DFT results

r2SCAN+rVV10 predicts that Sc2CuRbSe4 (space group Cmcm, #63) (remark: the crystal is unstable) has a decomposition energy for Se(s) loss of 0.11 eV per Se atom.